Simulation summary

orthorhombic Fe-Ni compound Fe4Ni in Fmmm, orthorhombic by r2SCAN meta-GGA => volume 11.5 Å3/atom
tetragonal V-Rh-Pt compound V4Rh4Pt5 in I4/m, tetragonal by r2SCAN meta-GGA => ρλ along the worst axis 22.0 ×10⁻¹⁶ Ω m²
tetragonal Ir-Rh-In compound IrRhIn2 in P4/mmm, tetragonal by HSE06 hybrid DFT => DOS near E_F (about ±0.4 eV) 0.302 states/eV per atom, Γ-point frequency of the computational cell's topmost phonon branch 207.0 cm-1, ΔE_mix vs. Pm-3m RhIn and Pm-3m IrIn -11.01 meV atom⁻¹
orthorhombic AuSrBaGe2Si in Fmmm, orthorhombic by r2SCAN meta-GGA => unscreened plasma frequency 1.23 eV, Fermi-surface rms average of v_F 3.16 ×10⁵ m/s, product of electrical resistivity ρ and carrier mean free path λ 112 ×10⁻¹⁶ Ω m², ħω_p,min 1.08 eV, maximum Drude plasma frequency 1.48 eV, ρλ product along the best axis 80.2 ×10⁻¹⁶ Ω m²
Cr2O5 in Pmmn, at 300 K by r2SCAN+U+rVV10 => phonon thermal conductivity in the a direction inside one 100 nm grain 6.3 W/(m K), lattice thermal conductivity along the b axis within a single 100 nm grain 5.2 W/(m K), lattice thermal conductivity κ_L of an individual 100 nm crystallite along the c axis 1.5 W/(m K)
tetragonal Ta-Ni-Rh compound Ta2NiRh in P4mm, tetragonal by r2SCAN meta-GGA (remark: metallic, and in good metals electrons carry most of the heat) => B/G ratio 2.74, v_l 4.91 km s⁻¹, shear sound velocity 2.43 km s⁻¹, mean acoustic wave velocity 2.73 km s⁻¹, characteristic Debye temperature Θ 329 K, minimal lattice thermal conductivity (k_min) 0.89 W/(m K)
rhombohedral KCsBrI in R3m, rhombohedral, -1% [0001] uniaxial strain by r2SCAN meta-GGA => minimum optical phonon frequency ω_min at the Γ point (imaginary modes negative) 54.36 cm-1, mean electronic dielectric constant ε_∞ 2.599, n_∞ (orientational average) 1.612, Δn (n_e − n_o) 0.004
Na2PbS2 in C2/c by r2SCAN meta-GGA => E_form -1.02 eV atom⁻¹